First-principles data

La2CoAl4Ge2 [I4/mmm] by DFT (r2SCAN) => absorptive part of the interband relative permittivity at 3 eV 19, absorptive part of the interband relative permittivity at 5 eV 10